{"formula": "rhombohedral Sc4Zn3Ga", "sg": "R-3m, #166", "xc": "isotropic Eliashberg theory in r2SCAN", "superconducting temperature by isotropic Eliashberg theory in r2SCAN [K]": 0.0}
{"formula": "monoclinic Ti4N3", "sg": "C2/m, #12", "xc": "isotropic Eliashberg theory in r2SCAN", "superconducting temperature by isotropic Eliashberg theory in r2SCAN [K]": 0.6}